First-principles data

Within r2SCAN meta-GGA, CaZrV2O8 in I-4m2 is found to have a refractive indices for light polarised (across c) of 2.018 and a refractive indices for light polarised (along c) of 2.242.
Ga2Te3 in Imm2 was studied in r2SCAN meta-GGA, where its refractive indices for light polarised (along a) equals 3.122, its refractive indices for light polarised (along b) equals 3.103 and its refractive indices for light polarised (along c) equals 3.098.